First-principles data

Within r²SCAN, PdCrO2 in R-3m is found to have a bulk modulus B0 of 190 GPa.